Computed values

Sr2Pd4InGa3 [P-4m2, no. 115] by r2SCAN meta-GGA → unscreened Drude ħω_p 5.04 eV, smallest eigenvalue of the unscreened plasma frequency tensor 3.97 eV, lowest plasmon energy ħω_pl 11.45 eV, quasi-static Q_LSPR (−ε_1/ε_2) at 633 nm 1.4, solar absorptance α_s (opaque) 27 %, visible transmittance T_vis at a film thickness of 10 nm 42 %
Pt2SnO6 [C2/m, no. 12], at 600 K by r2SCAN+rVV10 → median group velocity of heat-carrying phonons along the direction of lowest thermal conductivity 1.2 km/s, median relaxation time τ of the heat carriers in the most thermally resistive direction 24 ps